Calculated properties

With DFT-PBE, we obtain for Rb4Cl3F (Pm-3m) (remark: doubtful: the cell and its end members may not have kept one structure) an energy of mixing from RbCl and RbF in the Fm-3m structure of 54.07 meV/atom.